Calculated properties

Fe3Au2Al2 (space group I4/mmm) / r²SCAN / net magnetic moment per formula unit 0.00 μB
Fe5Pd6Pt7 (space group Pmm2) / r²SCAN / magnetic moment 20.60 μB per formula unit
Mg2Cu (space group #140) / r²SCAN / total spin moment 0.00 μB per formula unit
V4B3C2 (space group #63) / GGA-PBE / magnetic moment per formula unit 0.00 μB
ScZrNbSi3O12 (space group I41md) / r2SCAN0 / magnetic moment 0.00 μB/formula unit
Ba3Sn3N4 (space group #1) / r²SCAN / magnetic moment 0.00 μB/formula unit
Hf2Mn3Ge (space group R-3m) / r²SCAN / net magnetic moment per formula unit 1.65 μB
KPrH2 (space group #164) / GGA-PBE (remark: another spin order may be lower) / magnetic moment 2.65 μB per formula unit
TiVSn2S8 (space group P-3m1) / r2SCAN+D3(BJ) (remark: another spin order may be lower) / net magnetic moment 1.00 μB/formula unit
CsGdTe2 (space group #194) / SOGGA (remark: other calculations of this phase find no net moment) / magnetic moment 7.0 μB per formula unit
Na2Ti2Sb2O (space group #139) / r2SCAN+rVV10 / net moment per formula unit 0.00 μB
NiWF6 (space group #148) / r2SCAN+rVV10 / magnetic moment 0.00 μB per formula unit
CsVSSe2 (space group P-1) / HSE06 (remark: other calculations of this phase find no net moment) / magnetic moment per formula unit 1.0 μB
LiCa3GdPd11O16 (space group Cm) / r2SCANh (remark: the magnetic order is undecided) / total spin moment per formula unit 7.00 μB
K2AgRuF6 (space group #225) / LDA (remark: another spin order may be lower) / magnetic moment per formula unit 1.0 μB
La4AsN2 (space group #63) / r²SCAN / total spin moment 0.44 μB/formula unit
NaCl-type thorium monophosphide / r²SCAN / total magnetic moment 0.00 μB/formula unit
Ni2(PO4)F (space group C2/m) / r2SCAN+U / net magnetic moment 0.00 μB/formula unit
ThTi2H6 (space group R-3m) / GGA-PBEsol / net moment per formula unit 0.00 μB
ZrTa2 (space group #139) / GGA-PBEsol / total magnetic moment 0.00 μB per formula unit
L12 MnPd3 (space group Pm-3m) / LDA (remark: other calculations of this phase find no net moment) / net magnetic moment 4.30 μB/formula unit
La2PdGa (space group #38) / r²SCAN / net magnetic moment per formula unit 0.00 μB
MgBeZnAs2 (space group #156) / r²SCAN / net magnetic moment per formula unit 0.00 μB
HgW6O18 (space group #168) / r²SCAN / magnetic moment 0.00 μB/formula unit
V3ZnC2 (space group P63/mmc) / r²SCAN / magnetic moment per formula unit 0.00 μB
YAg2O4 (space group #15) / r²SCAN / magnetic moment per formula unit 0.00 μB
Mo2Co3Pt4 (space group #12) / LDA (remark: another spin order may be lower) / total spin moment 2.43 μB per formula unit
OsBeGe (space group P3212) / r²SCAN / total magnetic moment 0.00 μB per formula unit
LaPO4 (space group P6422) / r²SCAN / total spin moment per formula unit 0.00 μB
Zn2CoO3 (space group #36) / r²SCAN / total spin moment 0.00 μB per formula unit
Cr2Ru (space group #164) / vdW-DF (remark: doubtful; another spin order may be lower) / magnetic moment 1.90 μB/formula unit
MgFe4O5 (space group #12) / r2SCAN+U / total spin moment per formula unit 0.00 μB